CsNaPdH2 (space group R3m) was studied in N12, where its mean atomic volume equals 26.1 Å^3/atom.

YAsTe (space group Pnma) (at T = 300 K) was studied in r2SCAN+rVV10, where its cutoff frequency for 50% of the phonon heat transport equals 60 1/cm and its cutoff frequency for 90% of the phonon heat transport equals 128 1/cm.

The 121Sb Mössbauer spectrum of Ti8AlSb2 (space group C2/m) was studied in r2SCAN, where its Sb isomer shift relative to InSb equals 1.89 mm/s, its Mössbauer quadrupole coupling of antimony equals -2.63 mm/s, its Vzz at the Sb nucleus equals 6.01 ×10²¹ V/m² and its electric field gradient asymmetry η at the antimony nucleus equals 0.20.

Within r2SCAN, CaCoN (space group P4/mmm) is found to have an antiferromagnetic transition temperature of 596 K, a magnetic transition temperature (MFA) of 1350 K, a paramagnetic Curie temperature θp of -701 K, a magnon bandwidth W of 580 meV, a maximum magnon velocity of 290 km s⁻¹ and a lowest magnon propagation speed of 55 km s⁻¹.

Ba2AgIn3Ga4 (space group P-4m2) was studied in r2SCAN, where its real permittivity ε′ at 633 nm equals -0.80 and its ε″(633 nm) equals 25.

Pt6Zn5Al (space group Immm) was studied in r2SCAN, where its minimum platinum–aluminum bond distance d_min equals 2.61 Å and its minimum platinum–zinc bond distance d_min equals 2.64 Å.

Within r2SCAN+rVV10, Cs2PbIBrCl2 (space group I4mm) is found to have an E_hull of 8 meV/atom, a cohesive energy (E_coh) of 3.20 eV per atom, a crystal density of 4.28 g/cc and a formation energy with SOC of -1.698 eV per atom.

Within r2SCAN+U, NiSnF6 (space group R-3) is found to have a magnetic moment per atom of 0.00 μ_B/atom.

Within SevenNet-l3i5 (machine-learned potential), HfTiCSi (space group R3m) is found to have a formation energy of -0.83 eV per atom.

The point defect Al_Zn in inverse spinel Zn2SnO4 (space group P4122) (Wyckoff site 4a, x = 0, y = 0.22, z = 0) was studied in HSE06, where its (1+/0) donor level above the valence band equals 3.29 eV and its (1+/0) donor level below the conduction band equals 0.03 eV.

Ti3MoPd (space group Cmcm) was studied in r2SCAN, where its interband contribution to ε2 at 3 eV equals 19 and its interband contribution to ε2 at 5 eV equals 9.4.

CuGaSeTe (space group I212121) ((100) biaxial strain, ε = +2.4%) was studied in PBEsol, where its lowest optical phonon frequency at Γ (imaginary shown as negative) equals 59.18 1/cm.

VPd2Pt2 (space group P4/n) (2 + 2 superlattice) was studied in r2SCAN, where its mean atomic volume equals 14.7 Å^3/atom.

C8H7Cl2N3S (space group P-1) was studied in r2SCAN+rVV10, where its bulk modulus K equals 12 GPa.

Within r2SCAN+SOC, electrons in Na4SnO3 (space group Cc) is found to have a maximum PF/τ at 300 K of 7.2 ×10¹⁰ W/(m K² s), a maximum PF/τ at 600 K of 15 ×10¹⁰ W/(m K² s) and a maximum PF/τ at 900 K of 23 ×10¹⁰ W/(m K² s).

Within r2SCAN+D3(BJ)+SOC, Ag3Cu2 (space group P4mm) is found to have a mean density of states in a window of roughly ±0.2 eV centred on EF of 0.287 states/eV per atom.

Within r2SCAN with HSE06's shift, amorphous Zr–Hf–O–N (30.9 at.% Zr, 3.4 at.% Hf, 59.8 at.% O and 5.9 at.% N) (remark: a learned potential made the glass) is found to have a theoretical Tauc band gap of 3.988 eV and a n at 633 nm of 2.260.

Within r2SCAN+rVV10 with HSE06 band edges, the point defect V_Se in AgBi2Se3Cl (space group P21/m) (crystallographic site 2e at (0.69, 0.25, 0.59), synthesis conditions most favoring the defect) (remark: further charges may be stable) is found to have a defect formation energy of the +2 charge state for EF at the valence band edge of -0.21 eV, a defect formation energy of the +1 charge state for EF at the valence band edge of 0.78 eV and a defect formation energy of the 0 charge state for EF at the valence band edge of 1.03 eV.

Within r2SCAN, beta-TiFeH (space group Pmma) is found to have a Vzz at the Ti nucleus of 0.69 ×10²¹ V/m², an electric field gradient asymmetry η at the titanium nucleus of 0.38, an unsigned quadrupole coupling constant (QCC) of Ti of 4.11 MHz, a highest nuclear quadrupole resonance frequency of titanium of 0.868 MHz, a Vzz at the Fe nucleus of 0.41 ×10²¹ V/m² and an electric field gradient asymmetry η at the iron nucleus of 0.47.

Ag2ZnF8 (space group P21/c) was studied in r2SCAN, where its C44 equals 17.1 GPa, its C55 equals 37.4 GPa, its C66 equals 5.8 GPa, its C15 equals -0.8 GPa, its C25 equals -0.8 GPa and its C35 equals 14.3 GPa.

Within r2SCAN, Ag4Zn (space group Immm) is found to have a C44 of 40.8 GPa, a C55 of 14.2 GPa and a C66 of 48.9 GPa.

Sc4N3 (space group I4/mmm) was studied in r2SCAN+SOC, where its mean atomic volume equals 13.1 Å^3/atom.

tetragonal CaWO4 (under uniaxial strain of +2% in the [001] direction) was studied in HSE06, where its theoretical minimum direct band gap equals 5.838 eV, its E(ε) − E(0) equals 1.603 meV/atom and its applied uniaxial stress (σ > 0 for tension) equals 1.902 GPa.

Within r2SCAN+rVV10, cubic AlAs (110) on cubic Ba2MgWO6 (110) is found to have a work of separation of 0.967 J/m^2, a smallest cross-interface atomic separation of 1.80 Å and an interface dipole (ID) of 1.60 eV.